Simulation summary

LDA predicts that BaBr6Ni in R-3m, #166 has a cell volume V (hexagonal axes) of 621.4 Å³ and a number of atoms in the cell of 24.
PET-MAD-S 1.6 (machine-learned potential) predicts that TiRh2Sn in I4/mmm has a cell volume V (Z = 2) of 124.6 Å³.
vdW-DF-cx predicts that potassium tetrathioantimonate (K3SbS4) in Cmc21, #36 has a cell volume V of 911.4 Å³ and a number of atoms in the cell of 32.
r2SCAN gives MnO6RuSr2 in P4/mcc, #124 a cell volume V (Z = 2) of 233.2 Å³.
r2SCAN predicts that O8P2PuYb in C2, #5 has a cell volume V (Z = 2) of 296.6 Å³ and a volume per atom of 12.36 Å³.
r²SCAN+rVV10 predicts that Ag2BiCs in R-3m, #166 has a cell volume V (hexagonal axes) of 415.0 Å³, a number of formula units Z of 3 and a volume per atom of 34.58 Å³.
r2SCAN gives Cs2SiTe4Zn in I-42m, #121 a cell volume V of 599.5 Å³ and a number of atoms in the cell of 16.
PBEsol predicts that AsBa2Ni2P3V2 in C2, #5 has a cell volume V (20 atoms) of 381.5 Å³.
r²SCAN+U+rVV10 gives dirubidium trimolybdate (Rb2Mo3O10) in Pnma, #62 a cell volume V (Z = 4) of 913.8 Å³ and a volume per atom of 15.23 Å³.
HSE06 predicts that FeIr2Nb in P4/mmm, #123 (remark: doubtful) has a cell volume V of 58.24 Å³ and a number of atoms in the cell of 4.
HSE06 predicts that HgSeTe2Zn2 in Imm2, #44 has a cell volume V of 348.3 Å³ and a number of formula units Z of 2.
PBEsol gives AlB2MnV in Amm2, #38 a cell volume V (10 atoms) of 94.23 Å³.
r²SCAN+U+rVV10 predicts that Bi17O34W3 in P1, #1 has a cell volume V of 850.5 Å³, a number of atoms in the cell of 54 and a volume per atom of 15.75 Å³.
r²SCAN+rVV10 predicts that N4Sc2SeSi2 in Pmn21, #31 has a cell volume V of 237.6 Å³, a number of atoms in the cell of 18 and a volume per atom of 13.20 Å³.
r²SCAN+D3(BJ) predicts that Ga2STe in Cm, #8 has a cell volume V (8 atoms) of 206.8 Å³.
SevenNet-l3i5 (machine-learned potential) predicts that CFeMgNi2 in P4/mmm, #123 has a cell volume V (5 atoms) of 57.11 Å³ and a volume per atom of 11.42 Å³.
r2SCAN gives RhSbS in P213 a cell volume V of 223.6 Å³ and a number of formula units Z of 4.
HSE06 predicts that Cl3Cs2Tl in Immm, #71 has a cell volume V (12 atoms) of 484.5 Å³.
optPBE-vdW gives Cu2MgS2Se2Si in Fmm2, #42 a cell volume V (32 atoms) of 671.7 Å³ and a volume per atom of 20.99 Å³.
r²SCAN+rVV10 gives HgCd4Te5 in I-4 a cell volume V of 692.4 Å³, a number of formula units Z of 2 and a volume per atom of 34.62 Å³.
r2SCAN gives NiSiZr in Pnma, #62 a cell volume V (Z = 4) of 178.2 Å³ and a volume per atom of 14.85 Å³.
r²SCAN+rVV10 gives Cl8Cu2TcTl in P-1, #2 a cell volume V of 293.2 Å³ and a number of formula units Z of 1.
r2SCAN predicts that Co2Ta in Fd-3m, #227 (remark: doubtful) has a cell volume V of 308.1 Å³, a number of atoms in the cell of 24 and a volume per atom of 12.84 Å³.
r2SCAN predicts that AsIn5N3P in R3m, #160 has a cell volume V (hexagonal axes, 30 atoms) of 590.7 Å³ and a volume per atom of 19.69 Å³.
PBEsol predicts that Ir2RuTi4 in P-1, #2 has a cell volume V of 202.6 Å³ and a number of atoms in the cell of 14.
r2SCAN predicts that alpha-WB in I41/amd has a cell volume V (Z = 8) of 165.4 Å³ and a volume per atom of 10.34 Å³.
r²SCANh gives antifluorite dipotassium selenide in Fm-3m, #225 a cell volume V of 452.8 Å³, a number of atoms in the cell of 12 and a volume per atom of 37.73 Å³.
rev-vdW-DF2 gives TiNb3S8 in P-3m1 a cell volume V (12 atoms) of 227.0 Å³ and a volume per atom of 18.92 Å³.
RPBE gives MoCu in P4/mmm a cell volume V of 28.43 Å³, a number of atoms in the cell of 2 and a volume per atom of 14.21 Å³.
PBEsol predicts that Al3Cu in R-3m, #166 has a cell volume V (hexagonal axes) of 177.9 Å³, a number of formula units Z of 3 and a volume per atom of 14.82 Å³.
r2SCAN predicts that Mn4Nb5Ru in P4/mmm, #123 has a cell volume V of 145.2 Å³ and a number of atoms in the cell of 10.
PBE gives Ge2NbSi2TaTi2 in Pmm2, #25 a cell volume V of 127.6 Å³ and a number of atoms in the cell of 8.